Computed values

Calculations on orthorhombic ordered W0.75Mo0.25Si2 [Cmmm] with PET-MAD-S 1.6 (machine-learned potential) yield a cell volume V of 319.5 Å³ and a number of atoms in the cell of 24.

With PET-MAD-S 1.6 (machine-learned potential), we obtain for Be3InPBi2 [P-6m2] a cell volume V of 151.4 Å³ and a number of formula units Z of 1.

Calculations on rhombohedral Ca2RuZn3 [R-3m] with r2SCAN yield a volume of the conventional unit cell (hexagonal axes, 18 atoms) of 334.4 Å³ and a volume per atom of 18.58 Å³.

With r²SCAN+rVV10, we obtain for tetragonal NiCuAuSe [I4/mmm] a volume of the unit cell of 253.0 Å³, a number of atoms in the cell of 16 and a volume per atom of 15.81 Å³.

With r²SCAN+rVV10, we obtain for rhombohedral Mo8BS16Cl3 [R32] a unit cell volume (hexagonal axes) of 1668 Å³ and a number of atoms in the cell of 84.

With PBEsol, we obtain for cubic Mo3Pt [Pm-3m] a cell volume V (Z = 1) of 60.28 Å³.

Calculations on orthorhombic Hf3Ta3Si4 [Amm2] with PET-OMat-S (machine-learned potential) yield a volume of the conventional unit cell (20 atoms) of 337.7 Å³.

With PBEsol, we obtain for tetragonal HfTaGe2 [P4/mmm] a cell volume V of 73.34 Å³ and a number of atoms in the cell of 4.

With r²SCAN+rVV10, we obtain for Cs2Ga2TeS3 [Cm] a unit-cell volume (16 atoms) of 525.9 Å³.

Calculations on monoclinic Ta2V2CN3 [C2/m] with MACE-MPA-0 (machine-learned potential) yield a unit cell volume of 158.3 Å³ and a number of formula units Z of 2.

Calculations on MoGa [P213] with PBEsol yield a conventional cell volume (8 atoms) of 121.2 Å³.

With r2SCAN, we obtain for monoclinic Pd5Se [C2/m] a unit cell volume of 184.6 Å³ and a number of formula units Z of 2.